DFT results

We ran r²SCAN on LiLa2CuO2Te2 [P-4m2, #115] and found that its ΔE_hull is 0.0 meV atom⁻¹, its cohesive energy of the solid is 5.25 eV atom⁻¹, its volumetric mass density is 6.31 g/cm³ and its formation energy per atom including spin-orbit coupling is -2.297 eV atom⁻¹.
We ran r²SCAN on RuRh5Al6 [Immm, #71] and found that its R(450 nm) is 46 %, its R(550 nm) is 48 %, its R(633 nm) is 49 % and its R(650 nm) is 49 %.
We ran r²SCAN on Ca3NiGa3Ge2 [P-62m] and found that its free-carrier plasma frequency is 3.39 eV, its root mean square (RMS) electron velocity on the Fermi surface is 5.67 ×10⁵ m/s, its figure of merit ρ0λ is 26.0 ×10⁻¹⁶ Ω m², its minimum unscreened plasma frequency is 2.92 eV, its largest principal plasma frequency is 3.61 eV and its figure of merit ρλ along the optimal transport axis is 24.2 ×10⁻¹⁶ Ω m².
We ran r²SCAN on Cu6Fe2SnS8 [P-4m2, #115] (evaluated at temperature T = 300 K) and found that its ω at 50% κph accumulation is 33 cm^-1 and its ω at 90% κph accumulation is 61 cm^-1.